First-principles data

Within r²SCAN, Co4Ir5 [I4/mmm] is found to have a size of the spin moment per cobalt atom with spin-orbit interaction included of 1.96 Bohr magnetons.
Within r²SCAN+U+rVV10, TiOI [Pmmn] is found to have a size of the spin moment per titanium atom with spin-orbit interaction included of 0.70 Bohr magnetons and a spin contribution to the total magnetic moment with SOC of 1.00 μB per formula unit.
Fe2CoPt [I4/mmm] was studied in r²SCAN, where its size of the spin moment per iron atom with spin-orbit interaction included equals 3.19 Bohr magnetons, its size of the spin moment per cobalt atom with spin-orbit interaction included equals 1.93 Bohr magnetons, its size of the spin moment per platinum atom with spin-orbit interaction included equals 0.44 Bohr magnetons and its spin contribution to the total magnetic moment with SOC equals 8.39 μB per formula unit.
Within r²SCAN, quaternary Heusler CoMnRhSn [F-43m] is found to have a size of the spin moment per manganese atom with spin-orbit interaction included of 3.72 Bohr magnetons, a size of the spin moment per cobalt atom with spin-orbit interaction included of 1.40 Bohr magnetons, a size of the spin moment per rhodium atom with spin-orbit interaction included of 0.28 Bohr magnetons and a spin contribution to the total magnetic moment with SOC of 5.16 μB per formula unit.
Within r²SCAN, Ag2CuPuO6 [C2/m] is found to have a size of the spin moment per plutonium atom with spin-orbit interaction included of 1.12 Bohr magnetons and a spin contribution to the total magnetic moment with SOC of 0.97 μB per formula unit.
Within r²SCAN+rVV10, rhombohedral K3NpS8Sc3 [R-3m] is found to have a size of the spin moment per neptunium atom with spin-orbit interaction included of 2.75 Bohr magnetons.
Within r²SCAN, tetragonal In3Pt12Rh [P4/mmm] is found to have a size of the spin moment per rhodium atom with spin-orbit interaction included of 0.83 Bohr magnetons and a spin contribution to the total magnetic moment with SOC of 1.80 μB per formula unit.
Ti8Nb2CrSb5 [I422] was studied in r²SCAN, where its size of the spin moment per titanium atom with spin-orbit interaction included equals 0.29 Bohr magnetons and its size of the spin moment per chromium atom with spin-orbit interaction included equals 2.64 Bohr magnetons.
Within r²SCAN+U, orthorhombic CoO6Pt3 [Cmmm] is found to have a size of the spin moment per cobalt atom with spin-orbit interaction included of 2.66 Bohr magnetons.
Within r²SCAN, tetragonal AcCu2F8Sr [I-4] is found to have a size of the spin moment per copper atom with spin-orbit interaction included of 0.43 Bohr magnetons and a spin contribution to the total magnetic moment with SOC of 0.99 μB per formula unit.
Within r²SCAN+rVV10, monoclinic AmI2O8 [P2_1/c] is found to have a size of the spin moment per americium atom with spin-orbit interaction included of 2.45 Bohr magnetons.
Ba3EuTa2O9 [P-3m1] was studied in r²SCAN, where its size of the spin moment per europium atom with spin-orbit interaction included equals 6.41 Bohr magnetons and its spin contribution to the total magnetic moment with SOC equals 6.95 μB per formula unit.
Within r²SCAN, UNpZr2N4 [P2/m] is found to have a size of the spin moment per uranium atom with spin-orbit interaction included of 1.28 Bohr magnetons, a size of the spin moment per neptunium atom with spin-orbit interaction included of 2.74 Bohr magnetons and a spin contribution to the total magnetic moment with SOC of 4.87 μB per formula unit.
Within r²SCAN, Ni5Pt6Zn [Immm] is found to have a size of the spin moment per platinum atom with spin-orbit interaction included of 0.32 Bohr magnetons and a spin contribution to the total magnetic moment with SOC of 6.33 μB per formula unit.
Within r²SCAN, tetragonal Hf3Ru2V [P4/mmm] is found to have a size of the spin moment per vanadium atom with spin-orbit interaction included of 2.38 Bohr magnetons.
Within r²SCAN+U, KNaPuCl6 [P-31c] is found to have a size of the spin moment per plutonium atom with spin-orbit interaction included of 3.68 Bohr magnetons and a spin contribution to the total magnetic moment with SOC of 3.86 μB per formula unit.
Within r²SCAN+rVV10, Na3NpI7 [Cm] is found to have a size of the spin moment per neptunium atom with spin-orbit interaction included of 3.01 Bohr magnetons.
Within r²SCAN+U+rVV10, tetragonal I4LiMnRb [I-4] is found to have a size of the spin moment per manganese atom with spin-orbit interaction included of 4.56 Bohr magnetons.
Within r²SCAN, trigonal O6PuTh2 [P-3m1] is found to have a size of the spin moment per plutonium atom with spin-orbit interaction included of 3.48 Bohr magnetons.
Within r²SCAN+rVV10, monoclinic Pb3Te6Tl2U [C2/m] is found to have a size of the spin moment per uranium atom with spin-orbit interaction included of 2.06 Bohr magnetons.
Within r²SCAN, tetragonal AgCr2Pt9 [P4/mmm] is found to have a size of the spin moment per chromium atom with spin-orbit interaction included of 3.16 Bohr magnetons.
NaLiPuCl5 [C2/c] was studied in r²SCAN+rVV10, where its size of the spin moment per plutonium atom with spin-orbit interaction included equals 4.54 Bohr magnetons and its spin contribution to the total magnetic moment with SOC equals 4.86 μB per formula unit.
Ce3Pa2PuN6 [C2/m] was studied in r²SCAN, where its size of the spin moment per cerium atom with spin-orbit interaction included equals 0.62 Bohr magnetons and its size of the spin moment per plutonium atom with spin-orbit interaction included equals 4.04 Bohr magnetons.
orthorhombic LiMnNp2O8 [Cmmm] was studied in r²SCAN+U, where its size of the spin moment per manganese atom with spin-orbit interaction included equals 3.29 Bohr magnetons and its size of the spin moment per neptunium atom with spin-orbit interaction included equals 0.92 Bohr magnetons.